{"compound": "CoAg₃", "space_group": "Pmm2, orthorhombic", "method": "DFT-r2SCAN", "remark": "another spin order may be lower", "net magnetic moment [μB per formula unit]": 1.92}
{"compound": "Cu₃Se₄", "space_group": "R-3m, rhombohedral", "method": "optB86b-vdW", "net magnetic moment [μB per formula unit]": 0.00}
{"compound": "Y₂ScAlO₆", "space_group": "P2₁/c, monoclinic", "method": "DFT-r2SCAN", "net magnetic moment [μB per formula unit]": 0.00}
{"compound": "LuHfInN", "space_group": "P6₃mc, hexagonal", "method": "DFT-PBEsol", "net magnetic moment [μB per formula unit]": 0.00}
{"compound": "HgBe₂F₆", "space_group": "C2/c, monoclinic", "method": "r2SCAN+rVV10", "net magnetic moment [μB per formula unit]": 0.00}
{"compound": "Nb₂MoCo", "space_group": "P4/mmm, tetragonal", "method": "DFT-PBEsol", "net magnetic moment [μB per formula unit]": 0.00}
{"compound": "Hf2Fe7", "space_group": "C2/m", "method": "DFT-PBEsol", "net magnetic moment [μB per formula unit]": 13.00}
{"compound": "Ta₂O₅", "space_group": "I-4m2, tetragonal", "method": "DFT-r2SCAN", "net magnetic moment [μB per formula unit]": 0.00}